DFT results

PbGd2O2 (space group I4/mmm); DFT-r2SCAN; sizes of spin moments (with spin-orbit coupling, Gd) 6.81 μB
Ca2AgTeO6 (space group No. 1); DFT-r2SCAN; sizes of spin moments (with spin-orbit coupling, Ag) 0.43 μB
Sr2AcUS6 (space group No. 14); r²SCAN+rVV10; sizes of spin moments (with spin-orbit coupling, U) 1.07 μB
Rb2Y2UTe6 (space group No. 12); r²SCAN+rVV10; sizes of spin moments (with spin-orbit coupling, U) 2.02 μB
ZrNi2Ir (space group No. 123); DFT-r2SCAN; sizes of spin moments (with spin-orbit coupling, Ni) 0.24 μB; net spin moment (with spin-orbit coupling) 0.42 μB per formula unit
MgFeSb (space group No. 129); DFT-r2SCAN; sizes of spin moments (with spin-orbit coupling, Fe) 2.95 μB
Sr2YPuO6 (space group No. 14); DFT-r2SCAN; sizes of spin moments (with spin-orbit coupling, Pu) 2.55 μB
SrNi2Pt3 (space group No. 191); DFT-r2SCAN; sizes of spin moments (with spin-orbit coupling, Ni) 0.51 μB
CrRhPt (space group No. 107); DFT-r2SCAN; sizes of spin moments (with spin-orbit coupling, Cr) 2.60 μB
CoRh3Sb4 (space group Pm); DFT-r2SCAN; sizes of spin moments (with spin-orbit coupling, Co) 0.96 μB
TlPbVBr6 (space group P312); r²SCAN+U+rVV10; sizes of spin moments (with spin-orbit coupling, V) 1.87 μB; net spin moment (with spin-orbit coupling) 2.00 μB per formula unit
BiAm3Ru4O14 (space group No. 166); DFT-r2SCAN; sizes of spin moments (with spin-orbit coupling, Am) 5.00 μB; net spin moment (with spin-orbit coupling) 13.56 μB per formula unit
CeAuAl3 (space group No. 107); DFT-r2SCAN; sizes of spin moments (with spin-orbit coupling, Ce) 0.91 μB
SbH2Cl6 (space group No. 15); r²SCAN+rVV10; sizes of spin moments (with spin-orbit coupling, Sb) 0.17 μB
TlCuRhCl6 (space group C2); r²SCAN+rVV10; sizes of spin moments (with spin-orbit coupling, Cu) 0.57 μB; net spin moment (with spin-orbit coupling) 1.00 μB per formula unit
EuPdPt (space group No. 74); DFT-r2SCAN; sizes of spin moments (with spin-orbit coupling, Eu) 6.79 μB; net spin moment (with spin-orbit coupling) 7.00 μB per formula unit